Simulation summary

Pb3Sn7O20 (Cmmm); r²SCAN; unit cell volume 761.4 Å³; number of formula units Z 2
rhombohedral Mn₂Co₄GaP (#166); r²SCAN; unit cell volume (hexagonal axes, Z = 3) 265.9 Å³